Calculated properties

Calculations on ZrFe$_{4}$Si$_{2}$ (zirconium iron silicide) (Pnnm) with r²SCAN yield a bulk modulus B$_{0}$ of 149 GPa. Calculations on Hf$_{3}$S$_{4}$Se$_{2}$ (P3m1) with MACE-MPA-0+D3(BJ) (machine-learned potential) yield a bulk modulus B$_{0}$ of 39 GPa. Calculations on PtC10N2H8Cl2F2 (P-1) with r2SCAN+rVV10 yield a bulk modulus B$_{0}$ of 14 GPa. With r²SCAN, we obtain for Sr$_{2}$ZrTiO$_{6}$ (strontium zirconium titanium oxide) (Fm$\bar{3}$m) a bulk modulus B$_{0}$ of 178 GPa.